Computed values

Task: estimate the r2SCAN+rVV10 result for tetragonal BiSrBaF2 [I4mm].
Answer: per-atom electron population of the occupied F(2p) states 5.7 and occupied F 2p band center relative to the Fermi level -6.48 eV

Q: What does dielectric-dependent PBE0 give for the GaN–amorphous B2Hf2O7 interface (remark: a learned potential made the glass)?
A: The calculated band-gap energy of the gate insulator is 7.32 eV.

Task: estimate the r2SCAN result for hexagonal FeZrC [P-62m].
Answer: bare plasma frequency ω_pl 2.37 eV, rms band velocity at the Fermi level 2.69 ×10⁵ m/s, interconnect figure of merit ρλ 26.4 ×10⁻¹⁶ Ω m², ħω_p,min 1.39 eV, maximum plasma energy ħω_p 3.60 eV and resistivity scaling figure of merit ρλ for the best axis 12.6 ×10⁻¹⁶ Ω m²

Task: estimate the r2SCAN result for hexagonal Sn2Al3MnSc3 [P-62m].
Answer: ρ × λ (worst axis) 34.0 ×10⁻¹⁶ Ω m²

Q: What does G0W0+BSE give for HfSnS4 [I-4]?
A: The exciton binding energy (lowest direct state) is 0.419 eV, the optical gap (lowest bright exciton) is 3.034 eV and the n_BSE(589 nm) is 2.378.

Q: What does r2SCAN give for Sr2MgPd4Ge3 [P-4m2]?
A: The reflectivity at 450 nm is 45 %, the reflectivity at 550 nm is 61 %, the reflectivity at 633 nm is 63 % and the reflectivity at 650 nm is 63 %.

Q: What does r2SCAN give for monoclinic CuRhZr2 [P2_1/m]?
A: The mean interband contribution to Im ε between 800 and 2500 nm is 44.0, the spectrally averaged (700–1350 nm) volume-normalised absorption of a small nanosphere in water is 4.8 μm² per μm³ and the spectrally averaged (400–700 nm) volume-normalised absorption of a small nanosphere in water is 14.5 μm² per μm³.

Task: estimate the r2SCAN result for orthorhombic GaPt14Mn [Amm2].
Answer: heat of formation -0.20 eV atom⁻¹

Q: What does r2SCAN+rVV10 give for Fr2K2OI2 [I4/mmm]?
A: The effective hole mass parallel to the ab plane is 11 m0 and the hole effective mass along the c axis is 2.5 m0.

Q: What does Boltzmann equation in r2SCAN give for double perovskite InCa2SbO6?
A: The proportion of κ_L due to wave-like phonon tunnelling at room temperature (Boltzmann equation, r2SCAN) is 11.06 %, the ratio of maximum to minimum directional lattice thermal conductivity at room temperature from the Boltzmann transport equation with the r2SCAN functional is 1.09, the r2SCAN BTE phonon thermal conductivity κ_ph in the direction of poorest heat conduction at room temperature is 4.84 W/m-K, the mean fractional phonon linewidth ⟨Γ/ω⟩ at room temperature from r²SCAN is 2.3 % and the directionally averaged lattice thermal conductivity κ_L at room temperature from the r2SCAN phonon BTE is 5.01 W/m-K.

Q: What does PBEsol give for hexagonal Al2CuAgO4 [P-6m2] (-0.5% equibiaxial strain in (0001))?
A: The mean atomic volume is 10.4 Å^3/atom.

Task: estimate the r2SCAN with HSE06 band edges result for the O vacancy in rhombohedral WSr3O6 [R-3] (18f (0.03, 0.18, 0.41), growth conditions giving the lowest defect formation energy) (remark: further charges may be stable).
Answer: defect formation energy at mid-gap -0.36 eV

Q: What does PBEsol give for orthorhombic Zn4SSeTe2 [Amm2]?
A: The CBM effective mass is 0.11 m0.

Task: estimate the r2SCAN result for hexagonal CuNi3Co3 [P6_3/m].
Answer: ρ × λ (worst axis) 10.6 ×10⁻¹⁶ Ω m² and spin polarisation of the current 86 %

Q: What does r2SCAN+rVV10 give for rhombohedral ZnGeO3 (0001) on hexagonal WSe2 (0001)?
A: The work of separation is 0.468 J/m², the shortest interatomic distance across the interface is 2.86 Å and the dipole-induced potential shift at the interface is 0.442 eV.

Task: estimate the r2SCAN+rVV10 result for monoclinic BaAsS3 [P2_1/c] (at T = 300 K).
Answer: median mean free path Λ of thermal energy carriers 37 nm, median heat-carrier speed 1.9 km s⁻¹ and τ_median of heat-conducting phonons 17 ps

Q: What does r2SCAN+rVV10 give for Sr3La2YTe6 [C2/m]?
A: The mean Bader effective charge Q_B of Sr is 1.41 e, the mean Bader effective charge Q_B of La is 1.53 e, the mean Bader effective charge Q_B of Y is 1.75 e and the mean Bader effective charge Q_B of Te is -1.51 e.

Task: estimate the r2SCAN+SOC result for orthorhombic Hg3MgTe4 [Pmn2_1].
Answer: valence-band spin splitting Δ_v 0.00 meV, valence-band spin-splitting coefficient α 0.10 eV Å, CB spin splitting 5 meV and conduction-band spin-splitting coefficient α 0.76 eV Å

Q: What does r2SCAN+SOC give for trigonal CdHgSe2 [P3m1] (remark: The undoped crystal's own electrons and holes change the coefficient by 10 μV/K or more up to 10¹⁹ per cm³ at 300 K, up to 10¹⁹ at 600 K and up to 10²⁰ at 900 K, and the second set's often at heavier doping and lower temperature too. Those values, of which some even have their sign reversed, hang on the gap, and on giving electrons and holes the same relaxation time. r2SCAN usually makes a gap too narrow. HSE06 gives these bands a gap of 0.47 eV)?
A: The Seebeck coefficient S_a of the undoped material at room temperature is -115 uV/K, the Seebeck coefficient S_a of the undoped material at 600 K is -96 uV/K, the Seebeck coefficient S_a of the undoped material at 900 K is -86 uV/K, the intrinsic Seebeck coefficient along the c axis at room temperature is -124 uV/K, the intrinsic Seebeck coefficient along the c axis at 600 K is -109 uV/K and the intrinsic Seebeck coefficient along the c axis at 900 K is -102 uV/K.

Q: What does r2SCAN+rVV10 give for monoclinic C3H7N4Cl [C2/c]?
A: The convex hull distance ΔE_hull is 298 meV/atom, the cohesive energy (E_coh) is 4.10 eV atom⁻¹ and the calculated density is 1.59 g/cm3.

Q: What does r2SCAN give for monoclinic TcK3Rb2O6 [C2/m]?
A: The heat of formation is -1.66 eV atom⁻¹.

Q: What does r2SCAN+rVV10 give for tetragonal HgPbO [P4/nmm]?
A: The Pb–O nearest-neighbor distance is 2.32 Å and the nearest-neighbour Hg–Hg distance is 3.25 Å.

Q: What does r2SCAN+rVV10 give for monoclinic IrCo5Te12 [C2/m]?
A: The average QTAIM atomic volume of Co is 12.0 Å^3, the average QTAIM atomic volume of Ir is 19.8 Å^3 and the average QTAIM atomic volume of Te is 28.5 Å^3.

Q: What does r2SCAN+rVV10 give for tetragonal Cs2GeI2Cl4 [I4/mmm]?
A: The mean atomic volume is 32.9 Å^3/atom.

Q: What does r2SCAN+rVV10 give for monoclinic C8H16N2O6S [C2/c]?
A: The heat of formation is -0.56 eV atom⁻¹.

Task: estimate the HSEsol+SOC result for Mg2Bi3As [C2].
Answer: calculated band gap 0.24 eV

Q: What does r2SCAN give for cubic Mo6SiAs [Pm-3]?
A: The bulk resistivity at room temperature is 15.0 μΩ cm.

Q: What does r2SCAN give for orthorhombic SnCu3 [Cmcm]?
A: The elastic modulus c11 is 185 GPa, the elastic modulus c12 is 90.1 GPa, the elastic modulus c13 is 97.0 GPa, the elastic modulus c22 is 158 GPa, the elastic modulus c23 is 104 GPa and the elastic modulus c33 is 208 GPa.

Task: estimate the an optimally tuned hybrid (PBE-based, with a spin-orbit correction) result for tetragonal Cd4TeSeS2 [I-42m].
Answer: calculated E_g,dir − E_g,fund (OT hybrid functional) 0.00 eV

Q: What does r2SCAN give for monoclinic Cr6C3N [C2/m]?
A: The average QTAIM atomic volume of Cr is 9.1 Å^3, the average QTAIM atomic volume of C is 9.9 Å^3 and the average QTAIM atomic volume of N is 9.6 Å^3.

Task: estimate the r2SCAN result for monoclinic ZnTaTi3 [C2/m].
Answer: modulus of the Ta atomic spin moment with SO coupling 0.19 Bohr magnetons

Q: What does r2SCAN+SOC give for MgCd2S3 [Immm]?
A: The calculated lowest direct bandgap is 1.257 eV.